First-principles data

With self-consistent phonons (a learned potential corrected by r²SCAN, on DFT's structure as the potential relaxed it when warm), we obtain for GaN4RaRe in I-4 (temperature: 300) a lowest static phonon frequency in the supercell at 300 K (SCPH, r2SCAN-corrected potential) of 12 cm-1, a lowest static phonon frequency among unit-cell-doubling modes at 300 K from SCPH using an r²SCAN-corrected interatomic potential of 17 cm-1, a static SCPH frequency of the lowest zone-center optical mode at 300 K using an r2SCAN-corrected MLIP of 67 cm-1, a lowest optical ω_static(Γ), if polar (SCPH, 300 K, r2SCAN-corrected MLP) of 67 cm-1, a SCPH anharmonicity parameter σ at T = 300 K with quantum nuclear motion, using an interatomic potential corrected to the r2SCAN level of 0.21 and a SCPH atomic volume at 300 K using an r2SCAN-corrected potential of 19.09 Å^3/atom. With self-consistent phonons (a learned potential corrected by r²SCAN+rVV10, on DFT's structure as the potential relaxed it when warm), we obtain for BaK2Na2Sb2 in R-3m (temperature: 300) a lowest static phonon frequency in the supercell at 300 K (SCPH, r2SCAN-corrected potential) of 22 cm-1, a lowest static phonon frequency among unit-cell-doubling modes at 300 K from SCPH using an r²SCAN-corrected interatomic potential of 23 cm-1, a static SCPH frequency of the lowest zone-center optical mode at 300 K using an r2SCAN-corrected MLIP of 59 cm-1, a SCPH anharmonicity parameter σ at T = 300 K with quantum nuclear motion, using an interatomic potential corrected to the r2SCAN level of 0.28, a SCPH atomic volume at 300 K using an r2SCAN-corrected potential of 36.04 Å^3/atom and a F_vib(300 K, SCPH, r2SCAN-corrected MLIP) of -62.9 meV per atom.